compound; method; remark; result
A15 Nb₃Au(100)/C40 NbGe₂(101̄1); r2SCAN+rVV10; -; "work of separation 3.85 J/m2; shortest nearest-neighbour distance across the interface 2.53 Å; contact potential difference V_CPD -0.68 eV"
body-centered tetragonal In(110)/tetragonal Sr₂ZnN₂(001); r2SCAN+rVV10; this method failed a lab check: work of separation; work of separation 0.966 J/m2
tetragonal Ga₂AsP(100) [zincblende (110)]/cubic K₂PtCl₆(110); r2SCAN+rVV10; -; "work of separation 0.277 J/m2; shortest nearest-neighbour distance across the interface 2.13 Å; interfacial dipole energy -0.826 eV"
zinc-blende BeTe(110)/cubic La₂Hf₂O₇(110); r2SCAN+rVV10; -; "work of separation 0.97 J/m2; shortest nearest-neighbour distance across the interface 1.53 Å; interfacial dipole energy 1.75 eV"
SiC(110) [F4̄3m]/tetragonal Ca₄As₂O(001), coincidence cell 2; r2SCAN+rVV10; -; "work of separation 1.00 J/m2; shortest nearest-neighbour distance across the interface 2.54 Å; interfacial dipole energy 1.63 eV"
cubic V₃Sn(100)/hexagonal Mg(0001); r2SCAN+rVV10; -; "work of separation 1.76 J/m2; shortest nearest-neighbour distance across the interface 2.74 Å; contact potential difference V_CPD 0.508 eV"
tetragonal ZrSiS(001)/fcc Cu(100); r2SCAN+rVV10; -; "work of separation 1.51 J/m2; shortest nearest-neighbour distance across the interface 2.36 Å; contact potential difference V_CPD 0.166 eV"
bcc Ta(110)/hexagonal Dy(0001), coincidence cell 2; r2SCAN+rVV10; -; "work of separation 3.29 J/m2; shortest nearest-neighbour distance across the interface 2.89 Å; contact potential difference V_CPD 1.64 eV"
Pb(111)/Sn-terminated CaSnO₃(010) interface; r2SCAN+rVV10; this method failed a lab check: a work of adhesion's change between two substrates; "work of separation 0.89 J/m2; Wad (capped at 2γ_metal) 0.89 J/m2; contact angle θ 23 deg"
rhombohedral RbErO₂(0001)/tetragonal Ca₄As₂O(001); r2SCAN+rVV10; -; "work of separation 0.16 J/m2; shortest nearest-neighbour distance across the interface 3.71 Å; interfacial dipole energy -0.50 eV"
tetragonal Sr₂ZnN₂(001)/kesterite Cu₂ZnSnS₄(001), coincidence cell 2; r2SCAN+rVV10; -; "work of separation 1.38 J/m2; shortest nearest-neighbour distance across the interface 1.88 Å"
fcc Au(111)/bcc V(100), coincidence cell 4; r2SCAN+rVV10; -; "work of separation 3.88 J/m2; shortest nearest-neighbour distance across the interface 2.64 Å; contact potential difference V_CPD 1.39 eV"
R-3m Sb(0001) on C2/c GdNbO4(010); r2SCAN+rVV10; this method failed a lab check: work of separation; work of separation 0.36 J/m2
Ga(010)/YF₃(010) interface; r2SCAN+rVV10; this method failed a lab check: a work of adhesion's change between two substrates; "work of separation 0.23 J/m2; Wad (capped at 2γ_metal) 0.23 J/m2"
P42/nmc ZrO2(101) on F-43m BeSe(111)B, fit 4; r2SCAN+rVV10; -; "work of separation 1.42 J/m2; shortest nearest-neighbour distance across the interface 1.47 Å; interfacial dipole energy -0.323 eV"